First-principles data

According to PBEsol+DMFT, Pd4Al7Co (Fd-3m) (far pair) has a max. long-lived d moment (PM state) of 1.381 Bohr magnetons and a largest instantaneous d-shell moment m_inst of 1.783 Bohr magnetons.